{"compound": "KAsSe2", "space_group": "Cc", "method": "DFT-PBEsol", "ΔE_f [eV/atom]": -0.58}
{"compound": "NaAuBaTe2", "space_group": "P2/c", "method": "DFT (LDA)", "remark": "doubtful: it includes the strain energy of another functional's geometry", "ΔE_f [eV/atom]": -0.94}
{"compound": "Hf6Be5CsAsTe6", "space_group": "No. 189", "method": "r2SCAN+rVV10", "ΔE_f [eV/atom]": -0.66}
{"compound": "B2NP", "space_group": "No. 31", "method": "DFT-PBEsol", "ΔE_f [eV/atom]": -0.40}
{"compound": "Ca4P2O", "space_group": "No. 139", "method": "DFT-r2SCAN", "ΔE_f [eV/atom]": -1.91}
{"compound": "Ce(TeO3)2", "space_group": "P21/c", "method": "DFT-r2SCAN", "ΔE_f [eV/atom]": -1.95}
{"compound": "SnPd3Mg2", "space_group": "No. 65", "method": "DFT-r2SCAN", "ΔE_f [eV/atom]": -0.66}
{"compound": "Rh4Ca2Ge3Sb", "space_group": "No. 115", "method": "DFT-r2SCAN", "ΔE_f [eV/atom]": -0.76}
{"compound": "ReCaB4", "space_group": "No. 65", "method": "DFT-r2SCAN", "ΔE_f [eV/atom]": -0.44}
{"compound": "W6Sc2KSi6N18", "space_group": "No. 12", "method": "DFT-r2SCAN", "ΔE_f [eV/atom]": -1.13}
{"compound": "Mg3Fe2Ga", "space_group": "Fd-3m", "method": "DFT-r2SCAN", "ΔE_f [eV/atom]": -0.04}
{"compound": "Tb2GeSiH2", "space_group": "Amm2", "method": "DFT-PBEsol", "ΔE_f [eV/atom]": -0.81}